At the r2SCAN meta-GGA level, Sc(AsF$_{6}$)F$_{2}$ (space group No. 19) shows a magnetic moment per formula unit of 0.00 μB.
At the r2SCAN meta-GGA level, Yb$_{3}$SbN (space group No. 221) shows a magnetic moment per formula unit of 0.00 μB.
At the r2SCAN meta-GGA level, ScHf$_{3}$C$_{4}$ (space group No. 221) shows a magnetic moment per formula unit of 0.00 μB.
According to r2SCAN meta-GGA, rhombohedral LaFeO$_{3}$ (remark: other calculations of this phase find no net moment) has a magnetic moment per formula unit of 4.94 μB.
According to r2SCAN meta-GGA, MnS$_{2}$ (space group No. 205) (remark: other calculations of this phase find no net moment) has a magnetic moment per formula unit of 1.00 μB.
According to r2SCAN meta-GGA, Ag$_{3}$PSe$_{4}$ (space group No. 31) has a magnetic moment per formula unit of 0.00 μB.
According to r2SCAN meta-GGA, Bi$_{2}$O$_{2}$(SO$_{3}$) (space group No. 1) has a magnetic moment per formula unit of 0.00 μB.
According to DFT (PBEsol), MnPtGe (space group No. 131) (remark: another spin order may be lower) has a magnetic moment per formula unit of 4.07 μB.
At the r2SCAN meta-GGA level, Hf$_{3}$AlC$_{2}$ MAX phase shows a magnetic moment per formula unit of 0.00 μB.
At the r2SCAN meta-GGA level, Ag2PdCl4 (space group P4/ncc) shows a magnetic moment per formula unit of 0.00 μB.
According to r2SCAN meta-GGA, Co$_{3}$Si (space group No. 139) (remark: another spin order may be lower) has a magnetic moment per formula unit of 4.27 μB.
At the DFT (PBE) level, Er$_{7}$Au$_{2}$Te$_{2}$ (space group No. 44) (remark: 4f moments left out) shows a magnetic moment per formula unit of 0.00 μB.
At the rev-vdW-DF2 level, PrNHCl (space group No. 186) (remark: 4f moments left out) shows a magnetic moment per formula unit of 0.00 μB.
At the r2SCAN meta-GGA level, NbV$_{5}$Hg$_{2}$ (space group No. 115) (remark: the magnetic order is undecided) shows a magnetic moment per formula unit of 1.38 μB.
At the r²SCAN+rVV10 level, CsAgBrCl (space group No. 129) shows a magnetic moment per formula unit of 0.00 μB.
At the r2SCAN meta-GGA level, Ta2VO6 (space group Cm) (remark: another spin order may be lower) shows a magnetic moment per formula unit of 2.99 μB.
At the DFT (PBEsol) level, MnFeCo$_{2}$Ni$_{6}$ (space group No. 6) (remark: another spin order may be lower) shows a magnetic moment per formula unit of 10.97 μB.
At the r²SCAN+U level, CsCuF$_{3}$ (space group No. 140) shows a magnetic moment per formula unit of 0.00 μB.
According to r2SCAN meta-GGA, ZrNb$_{3}$C$_{4}$ (space group No. 166) has a magnetic moment per formula unit of 0.00 μB.
According to r2SCAN meta-GGA, BiRhTe (space group No. 31) has a magnetic moment per formula unit of 0.00 μB.
According to r2SCAN meta-GGA, NaLiSn$_{2}$ (space group No. 166) has a magnetic moment per formula unit of 0.00 μB.
At the r2SCAN meta-GGA level, Li3MgPd2Ge2 (space group P3m1) shows a magnetic moment per formula unit of 0.00 μB.
According to r²SCAN+rVV10, cubic BAs has a magnetic moment per formula unit of 0.00 μB.
According to r2SCAN meta-GGA, CaCu2P2 (space group I4/mmm) has a magnetic moment per formula unit of 0.00 μB.
At the r2SCAN meta-GGA level, Na$_{3}$Ca$_{3}$AlP$_{4}$ (space group No. 186) shows a magnetic moment per formula unit of 0.00 μB.
At the DFT (PBEsol) level, Ac$_{8}$Ru$_{4}$O$_{19}$ (space group No. 81) shows a magnetic moment per formula unit of 0.00 μB.
At the DFT (PBEsol) level, Sr3NiPd8 (space group R3m) (remark: the magnetic order is undecided) shows a magnetic moment per formula unit of 0.00 μB.
According to HSE06+D3, Sn(PF$_{6}$)$_{2}$ (space group No. 227) has a magnetic moment per formula unit of 0.00 μB.
At the HSE06 hybrid DFT level, LiCuP$_{2}$O$_{6}$ (space group No. 15) shows a magnetic moment per formula unit of 0.00 μB.
At the r2SCAN meta-GGA level, FeCo2 (space group P-6m2) (remark: another spin order may be lower) shows a magnetic moment per formula unit of 6.01 μB.
At the r2SCAN meta-GGA level, CaYSi$_{4}$ (space group No. 119) shows a magnetic moment per formula unit of 0.00 μB.
According to r2SCAN meta-GGA, SrVO2(PO4) (space group P21/c) has a magnetic moment per formula unit of 0.00 μB.